Simulation summary

With r²SCAN, we obtain for Cs2KSbF6 in R3, #146 a unit cell volume (hexagonal axes, Z = 3) of 633.6 Å³.